Simulation summary

- In1 O3 Sc1 (R3̄, rhombohedral), n-type conduction: HSE06 with spin–orbit coupling Seebeck coefficient at 600 K and a carrier concentration of 1e+18 cm⁻³ -480 uV/K, Seebeck coefficient at 600 K and a carrier concentration of 1e+19 cm⁻³ -285 uV/K, Seebeck coefficient at 600 K and a carrier concentration of 1e+20 cm⁻³ -115 uV/K
- O7 Sc1 Si2 Y1 (C2, monoclinic): r²SCAN C46 25.8 GPa
- Fm3̄m Pd(100) on Pmc2₁ AlInN₂(010) [wurtzite (10-10)]: r2SCAN+rVV10 shortest interfacial contact distance 2.06 Å, dipole-induced potential shift at the interface 0.48 eV
- F48 In7 Rh1 Sc8 (R3̄, rhombohedral): r²SCAN density 3.78 g cm⁻³, decomposition energy (negative if stable) 5 meV atom⁻¹, atomisation energy per atom 4.97 eV/atom
- In2 S4 Sn1 (Cmcm, orthorhombic): r²SCAN c-axis electron effective mass 0.26 mₑ, electron effective mass along the a axis 0.33 mₑ, electron effective mass along b 0.37 mₑ
- interface between TaRu and GaN(101̄0): r²SCAN interface energy E_int 0.63 J/m²
- CaNbN2 (R-3m): r²SCAN volume 12.1 Å³/atom
- Co1 Ga12 Y4 (Im3̄m, cubic): r²SCAN Y 4d contribution to N(E_F) in states per eV per Y atom 0.32, Co 3d contribution to N(E_F) in states per eV per Co atom 0.60, Ga 4s contribution to N(E_F) in states per eV per Ga atom 0.045, Ga 4p contribution to N(E_F) in states per eV per Ga atom 0.17
- F4̄3m GaP(110)/P4̄m2 InGaP₂(112) [zincblende (110)]: r2SCAN+rVV10 with HSE06 band edges valence band offset ΔE_v (positive if lower in InGaP₂) -0.174 eV, conduction band offset ΔE_c (positive if lower in InGaP₂) 0.258 eV
- Gd2MgSiO6 (P21/c): r²SCAN net magnetic moment μ 0.00 μB per atom
- Co4Al3Ge (Pmmm), -3% uniaxial strain along [001], other dimensions held: TASK calculated bandgap energy 0.00 eV
- Cu₂ZnSnS₄ (CZTS) (Fmm2, orthorhombic): PET-MAD-S 1.6 (machine-learned potential) ΔE vs. I4̄ order -0.034 meV atom⁻¹
- SbSeBr (antimony selenobromide) (Pnma, orthorhombic): HSE06 calculated minimum direct band gap 2.14 eV, calculated energy gap including spin-orbit interaction 1.79 eV, calculated spin-orbit-corrected direct band-gap energy 1.96 eV; vs measured: band gap = 1.84 eV (SbSI type)
- hexagonal titanium diboride: r²SCAN unscreened plasma energy ħω_pl 3.8 eV, rms Fermi velocity √⟨v_F²⟩ 0.59 ×10⁶ m/s, spin-summed density of states at the Fermi energy 0.13 per eV per atom, λ 0.12, transport electron-phonon coupling constant 0.13, phonon energy ħω where cumulative λ_tr(ω) reaches λ_tr/2 42 meV
- Cd1 Ir1 O6 Sr3 (R3̄c, rhombohedral), temperature: 600 K: r²SCAN phonon frequency below which 50% of the heat is carried for a grain size of 100 nm 66 cm⁻¹, phonon frequency below which 90% of the heat is carried for a grain size of 100 nm 209 cm⁻¹
- F2 H1 Li1 (R3̄m, rhombohedral): rSCAN calculated bandgap energy 9.14 eV
- Au7 P1 S6 (P2₁3, cubic): r²SCAN formation energy from the elements -0.07 eV/atom
- Be1 Br4 Na1 Rb1 (P2₁/m, monoclinic): r2SCAN+rVV10 formation energy from the elements -1.60 eV/atom
- Ca4 N2 Te1 (Cmcm, orthorhombic): r²SCAN electron density-of-states effective mass 0.59 mₑ, CB effective density of states at 300 K 1.1e+19 per cm³, splitting between the lowest and second-lowest conduction bands 0.09 eV, hole effective mass m_h* 1.6 mₑ, m*_DOS,h 2.6 mₑ, valence band effective density of states N_v at 300 K 1e+20 per cm³
- Ca3 O9 Si2 Sn1 (P2₁/c, monoclinic): r²SCAN electron–LO-phonon coupling constant α_e 2.47, electron polaron binding energy E_p 162 meV, polaron mass for electrons 0.88 mₑ, effective LO phonon energy ħω_LO 63 meV
- Al4 As3 Sb1 (P2₁, monoclinic): HSE06 volume 22.4 Å³/atom
- RbAg3Br4 (I-42m): HSE06 calculated minimum direct band gap 2.30 eV, calculated energy gap including spin-orbit interaction 1.94 eV
- La6MnSb2 (P-62m): r2SCAN+rVV10 resistivity–mean free path product along the worst axis 67.6 ×10⁻¹⁶ Ω m², current spin polarization 69 %
- ZnInON (Pca21): HSE06 calculated minimum direct band gap 1.34 eV
- Cd1 Ir2 Sc1 (Fm3̄m, cubic): r²SCAN formation energy from the elements -0.46 eV/atom
- Ca3 Co1 N3 (P6₃/m, hexagonal): r²SCAN K/G 1.64, longitudinal speed of sound 6.79 km s⁻¹, transverse speed of sound 3.94 km s⁻¹, v_m 4.37 km s⁻¹, Debye temperature (Θ_D) 519 K, glass limit of κ_lat 1.3 W/(m·K)
- Bi7 Cd16 Ga1 O48 Sb8 (R3, rhombohedral): r2SCANh volume 13.4 Å³/atom
- (110)-oriented As6 Sn2 Sr5 surface (Pbam, orthorhombic): r²SCAN surface formation energy 0.67 J/m²
- Nd(NH2SO3)3·2H2O (P-1): r2SCAN+rVV10 (remark: 4f levels left out) energy above hull (E_hull) 87 meV atom⁻¹, density 2.78 g cm⁻³
- Cu1 In3 Sb2 Te2 (P4̄m2, tetragonal): r²SCAN B_0 46 GPa
- (112)-oriented C2 Ni1 Sc1 surface (P4/nmm, tetragonal), without spin polarization: r²SCAN work function Φ 3.48 eV
- Ge1 Si1 (P3m1, trigonal): PET-OMat-S (machine-learned potential) frequency of the lowest Γ-point optical mode (negative values denote imaginary frequencies) 59.14 cm⁻¹